| Crystal | Symmetry | Functional | Result |
|---|---|---|---|
| SnAl5SrBa4 | #187 | DFT-r2SCAN | average Bader volume per Ba atom 30.3 Å^3; average Bader volume per Sr atom 23.8 Å^3; average Bader volume per Al atom 28.1 Å^3; average Bader volume per Sn atom 62.6 Å^3 |
| BaTeS2 | #44 | r2SCAN+rVV10 | average Bader volume per Ba atom 26.8 Å^3; average Bader volume per Te atom 34.3 Å^3; average Bader volume per S atom 30.3 Å^3 |
| CdTl3Na3Cl8 | #166 | r2SCAN+rVV10 | average Bader volume per Na atom 9.2 Å^3; average Bader volume per Tl atom 31.2 Å^3; average Bader volume per Cd atom 16.0 Å^3; average Bader volume per Cl atom 32.5 Å^3 |
| SrSb2O6 | #193 | DFT-r2SCAN | average Bader volume per Sr atom 18.3 Å^3; average Bader volume per Sb atom 9.1 Å^3; average Bader volume per O atom 15.8 Å^3 |
| C13H12N2O4S2 | #2 | r2SCAN+rVV10 | average Bader volume per C atom 9.4 Å^3; average Bader volume per H atom 6.6 Å^3; average Bader volume per O atom 14.9 Å^3; average Bader volume per N atom 15.5 Å^3; average Bader volume per S atom 24.9 Å^3 |
| PtCs4H6 | #229 | r2SCAN+rVV10 | average Bader volume per Cs atom 56.5 Å^3; average Bader volume per Pt atom 20.8 Å^3; average Bader volume per H atom 12.5 Å^3 |
| Rb3Ag2ZnF9 | P-3m1 | DFT-r2SCAN | average Bader volume per Rb atom 23.7 Å^3; average Bader volume per Ag atom 14.3 Å^3; average Bader volume per Zn atom 8.2 Å^3; average Bader volume per F atom 14.0 Å^3 |
| NbSeI3 | #15 | r2SCAN+rVV10 | average Bader volume per Nb atom 14.2 Å^3; average Bader volume per Se atom 27.8 Å^3; average Bader volume per I atom 42.3 Å^3 |
| Ag6Sn | R-3m | DFT-r2SCAN | average Bader volume per Ag atom 17.9 Å^3; average Bader volume per Sn atom 20.4 Å^3 |
| PdY6Br10 | #2 | r2SCAN+rVV10 | average Bader volume per Y atom 16.3 Å^3; average Bader volume per Pd atom 37.6 Å^3; average Bader volume per Br atom 38.4 Å^3 |
| HgAgSe | #12 | r2SCAN+rVV10 | average Bader volume per Ag atom 21.2 Å^3; average Bader volume per Hg atom 26.3 Å^3; average Bader volume per Se atom 26.1 Å^3 |
| Ga2AuNb3 | #65 | DFT-r2SCAN | average Bader volume per Nb atom 15.4 Å^3; average Bader volume per Au atom 21.6 Å^3; average Bader volume per Ga atom 16.2 Å^3 |
| C14H12F2N4O4 | #9 | r2SCAN+rVV10 | average Bader volume per C atom 8.4 Å^3; average Bader volume per H atom 5.6 Å^3; average Bader volume per O atom 16.0 Å^3; average Bader volume per N atom 13.8 Å^3; average Bader volume per F atom 15.9 Å^3 |
| CoYSi2 | #63 | DFT-r2SCAN | average Bader volume per Y atom 14.6 Å^3; average Bader volume per Co atom 15.0 Å^3; average Bader volume per Si atom 17.4 Å^3 |
| CoCm2(SO4)2(TeO3)2 | #2 | r2SCAN+U | average Bader volume per Co atom 8.9 Å^3; mean atomic basin volume of curium from Bader analysis 16.9 Å^3; average Bader volume per Te atom 19.7 Å^3; average Bader volume per S atom 3.5 Å^3; average Bader volume per O atom 15.1 Å^3 |
| YNaK2Br6 | #14 | r2SCAN+rVV10 | average Bader volume per K atom 21.9 Å^3; average Bader volume per Na atom 9.4 Å^3; average Bader volume per Y atom 14.6 Å^3; average Bader volume per Br atom 41.9 Å^3 |
| Co2Sr2LiN3 | #15 | DFT-r2SCAN | average Bader volume per Li atom 3.4 Å^3; average Bader volume per Sr atom 18.1 Å^3; average Bader volume per Co atom 15.3 Å^3; average Bader volume per N atom 16.0 Å^3 |
| Zn6Cu5Mn | #71 | DFT-r2SCAN | average Bader volume per Mn atom 12.2 Å^3; average Bader volume per Cu atom 12.9 Å^3; average Bader volume per Zn atom 12.7 Å^3 |
| CaLaPt5Ge2 | P4/mmm | DFT-r2SCAN | average Bader volume per Ca atom 13.3 Å^3; average Bader volume per La atom 17.3 Å^3; average Bader volume per Pt atom 21.2 Å^3; average Bader volume per Ge atom 16.1 Å^3 |
| Zr6O | #163 | DFT-r2SCAN | average Bader volume per Zr atom 22.1 Å^3; average Bader volume per O atom 10.4 Å^3 |
| Ag4MgSr2Ge3 | #115 | DFT-r2SCAN | average Bader volume per Sr atom 19.6 Å^3; average Bader volume per Mg atom 7.8 Å^3; average Bader volume per Ag atom 25.1 Å^3; average Bader volume per Ge atom 24.6 Å^3 |
| Bi5Rh2Mg4 | #10 | DFT-r2SCAN | average Bader volume per Mg atom 7.1 Å^3; average Bader volume per Rh atom 28.3 Å^3; average Bader volume per Bi atom 36.1 Å^3 |
| C6H12Cl2GeSe2 | Cmc21 | r2SCAN+rVV10 | average Bader volume per Ge atom 21.1 Å^3; average Bader volume per C atom 9.0 Å^3; average Bader volume per H atom 6.4 Å^3; average Bader volume per Se atom 25.9 Å^3; average Bader volume per Cl atom 32.5 Å^3 |
| B82-AlZr2 | #194 | DFT-r2SCAN | average Bader volume per Zr atom 18.9 Å^3; average Bader volume per Al atom 23.9 Å^3 |